Calculated properties

formula  space group  functional  volume [Å³ per atom]
La2C2Te  C2/c  r2SCAN  24.0
monoclinic Nb6V  C2/m, no. 12  r2SCAN  17.4